First-principles data

SrAg<sub>2</sub>InSe<sub>4</sub> in I-42m, tetragonal | r²SCAN+rVV10 | unscreened Drude plasma energy: 2.58 eV | lowest unscreened intraband plasma energy over electric-field directions: 0.44 eV | first (lowest) plasmon energy: 1.05 eV | interband transition threshold: 0.53 eV | above-plasmon transparency window width: 0.00 eV | fraction of incident sunlight absorbed by an opaque specimen: 73 %
Sc<sub>4</sub>Co<sub>3</sub>Pd in P4/mmm, tetragonal | DFT (r2SCAN) | unscreened Drude plasma energy: 4.61 eV | first (lowest) plasmon energy: 13.12 eV | fraction of incident sunlight absorbed by an opaque specimen: 48 % | daylight transmission at 10 nm thickness: 31 % | width of the photon-energy range with hyperbolic dispersion: 0.00 eV | mean ε2 over 800–2500 nm (interband only, no Drude term): 19